Calculated properties

TiTeSe (P3m1) by optB86b-vdW => net moment per formula unit 0.00 μB
Tb3Au2In3 (P-62m) by r2SCAN (remark: 4f moments left out) => net moment per formula unit 0.00 μB
Ba2VSbO6 (P4/mmm) by PBE (remark: another spin order may be lower) => net moment per formula unit 1.44 μB
BaI2·2H2O (C2/c) by r2SCAN => net moment per formula unit 0.00 μB
CsCuCoF5 (C2/c) by r2SCAN => net moment per formula unit 0.00 μB
Ca2TlN (Cmcm) by r2SCAN => net moment per formula unit 0.00 μB
B2 TiRh by r2SCAN => net moment per formula unit 0.00 μB
Fr2MnI4Cl2 (I4/mmm) by MGGAC (remark: another spin order may be lower) => net moment per formula unit 3.20 μB
Co3NiCu3In (P-6m2) by PBE (remark: another spin order may be lower) => net moment per formula unit 4.88 μB
Pb2SnClF5 (Cm) by r2SCAN+rVV10 => net moment per formula unit 0.00 μB
Si2CrMo2N5 (R3m) by PBE (remark: not the ground state) => net moment per formula unit 0.00 μB
La4Pb3 (I-43d) by r2SCAN+rVV10 => net moment per formula unit 0.00 μB
La8Zn7C8Bi (Cm) by r2SCAN => net moment per formula unit 0.00 μB
CuSi2O5 (Cmc2_1) by r2SCAN+D4 (remark: the magnetic order is undecided) => net moment per formula unit 0.00 μB
FeBe12 (I4/mmm) by r2SCAN => net moment per formula unit 0.00 μB
CrRu3B8 (P-6m2) by PBEsol => net moment per formula unit 0.00 μB
Be11CAs6 (R3) by r2SCAN+rVV10 => net moment per formula unit 0.00 μB
Mn2Fe3Pt2Ni (Pmm2) by r2SCAN (remark: not the ground state) => net moment per formula unit 18.71 μB
Mn2Mo (I4/mmm) by OFR2 (remark: doubtful; another spin order may be lower) => net moment per formula unit 2.89 μB
CdIn2SnN4 (Pmc2_1) by r2SCAN => net moment per formula unit 0.00 μB
Nb3Te (P4/nmm) by r2SCAN => net moment per formula unit 0.00 μB
Y5Ag (C2/m) by r2SCAN => net moment per formula unit 1.23 μB
Mn6IrAl (Amm2) by r2SCAN => net moment per formula unit 7.48 μB
LiV3O6 (Pnnm) by r2SCAN => net moment per formula unit 4.0 μB
RbErBeO3 (P63/mmc) by r2SCAN (remark: 4f moments left out) => net moment per formula unit 0.00 μB
NiPdPt2O6 (Cmmm) by r2SCAN+U => net moment per formula unit 0.00 μB
HfMnCo4 (F-43m) by r2SCAN => net moment per formula unit 9.50 μB
güggenite (MgCu2O3) by PBE+D3(BJ) (remark: doubtful) => net moment per formula unit 0.00 μB
MoSn2S2Se4 (C2/m) by LAK (remark: another spin order may be lower) => net moment per formula unit 1.99 μB
Ta2NiRh5 (Pbam) by r2SCAN (remark: the magnetic order is undecided) => net moment per formula unit 0.31 μB
Mn3NiSb4 (P63/mmc) by r2SCAN => net moment per formula unit 10.74 μB
rock-salt radium selenide (Fm-3m) by r2SCAN+rVV10 => net moment per formula unit 0.00 μB